First-principles data

Formula  Space group  System  Functional  Isomer shift at Np nuclei (NpAl2 standard) [mm/s]
CaBi2NpO8  Cmmm, no. 65  237Np nuclear gamma resonance (NGR) spectrum  DFT (r2SCAN)  -59
Na2Ni2NpTe4  C2/m, no. 12  237Np nuclear gamma resonance (NGR) spectrum  r²SCAN+rVV10  14